Formula; Symmetry; Case; Method; Magnetic ions' share of the states at the poorer edge of the gap by DMFT, taken as 0 if there is no gap or a wide band sets it [%]; Electronic heat capacity coefficient by DMFT [mJ/(mol K²)]
Al1 Co3 Ni1 Si3; P1; double counting: fixed, bands: r2scan, kelvin: 600; r²SCAN+DMFT at 600 K with a fixed double counting; 0.00; 3.2
C2 Ca1 La1 Mn1; Pnma; double counting: fixed, bands: pbesol, kelvin: 600; PBEsol+DMFT at 600 K with a fixed double counting; 0.00; 13.0
Cr3 Mn2; I4/mmm; -; r²SCAN+DMFT at 600 K with a fixed double counting; 0.00; 37.0
Fe4 Ge2 Y1; Pnnm; -; PBEsol+DMFT at 600 K with a fixed double counting; 0.00; 150.5
C1 Mn2 Ti4; Fd-3m; double counting: fixed, bands: pbesol, kelvin: 600; PBEsol+DMFT at 600 K with a fixed double counting; 0.00; 32.2
Co6 Cu1 La12; Im-3; -; PBEsol+DMFT at 600 K with a fixed double counting; 0.00; 64.2
Co1 Rh2; Cm; -; PBEsol+DMFT at 600 K with a fixed double counting; 0.00; 32.52
Ni9S8; Fm-3m; double counting: fixed, kelvin: 600; PBEsol+DMFT at 600 K with a fixed double counting; 0.00; 66